Formula  Symmetry  Method  Partial DOS of Hf 5d states at E_F per eV and Hf atom  Partial DOS of Fe 3d states at E_F per eV and Fe atom  Partial DOS of Al 3p states at E_F per eV and Al atom
Hf3FeAl12  P4/mmm  DFT-r2SCAN  0.57  0.52  0.14